First-principles data

At the r2SCAN+rVV10 level, R-3m CdCl2(0001) on R-3m NaTmS2(0001) shows a work of separation of 0.27 J/m², a shortest interatomic distance across the interface of 3.06 Å and a dipole potential step across the interface of 0.83 eV.
At the r2SCAN level, La₄As₂O₃S₆ [Iba2] shows a single-crystal elastic constant C44 of 30.7 GPa, a single-crystal elastic constant C55 of 20.6 GPa and a single-crystal elastic constant C66 of 28.2 GPa.
According to r2SCAN+rVV10, CsK₂AlAs₂ [Ibam] has a K quadrupolar coupling constant CQ (absolute value) of 4.93 MHz, a maximum potassium nuclear quadrupole resonance (NQR) frequency of 2.57 MHz, an electric field gradient Vzz at Al of -0.37 ×10²¹ V/m², an electric field gradient asymmetry η at the aluminum nucleus of 0.92, an Al quadrupolar coupling constant CQ (absolute value) of 1.33 MHz and a maximum aluminum nuclear quadrupole resonance (NQR) frequency of 0.356 MHz.
At the r2SCAN level, Cr₂Rh₈Zn [C2/m] shows a Cr 3d contribution to N(EF) in states per eV per Cr atom of 0.87, a Rh 4d contribution to N(EF) in states per eV per Rh atom of 0.96 and a Zn 3d contribution to N(EF) in states per eV per Zn atom of 0.026.